First-principles data

| crystal | symmetry | method | result |
|---|---|---|---|
| Cr₅Ba₆Ge₅O₂₄ | I4₁/a | r²SCAN+U | unit cell volume 2163 Å³; number of atoms in the cell 160; volume per atom 13.52 Å³ |
| Cs2LiAlF6 | Fm-3m | r²SCAN+rVV10 | unit cell volume (Z = 4) 596.0 Å³ |
| CsRbZrF6 | P-3m1 | DFT-r2SCAN | unit cell volume (18 atoms) 331.6 Å³ |
| Ta₄HfC₄P | I4/mmm | MACE-MPA-0 (machine-learned potential) | unit cell volume 243.2 Å³; number of atoms in the cell 20 |